{"compound": "Ni2ZrGe", "space_group": "No. 194", "method": "DFT (PBEsol)", "volume of the unit cell [Å³]": 112.2, "number of formula units Z": 2, "volume per atom [Å³]": 14.02}
{"compound": "NpOSe", "space_group": "No. 129", "method": "DFT (PBEsol)", "volume of the unit cell [Å³]": 99.90, "number of formula units Z": 2}
{"compound": "Zn4Cd3MgSe8", "space_group": "No. 156", "method": "PET-MAD-S 1.6 (machine-learned potential)", "volume of the unit cell [Å³]": 406.2, "number of formula units Z": 1}
{"compound": "ZnAg2AsSe4", "space_group": "No. 82", "method": "DFT (PBEsol)", "volume of the unit cell [Å³]": 398.9, "number of formula units Z": 2}
{"compound": "rock-salt CaTe", "space_group": "Fm-3m", "method": "TM", "volume of the unit cell (8 atoms) [Å³]": 253.8}
{"compound": "CuTi2", "space_group": "No. 139", "method": "DFT (PBEsol)", "volume of the unit cell [Å³]": 89.04, "number of formula units Z": 2}
{"compound": "SrTlO2Br", "space_group": "P21/m", "method": "DFT (PBEsol)", "volume of the unit cell (Z = 2) [Å³]": 244.1}
{"compound": "HfAgPtZn", "space_group": "I-4m2", "method": "r2SCAN meta-GGA", "volume of the unit cell (8 atoms) [Å³]": 133.7}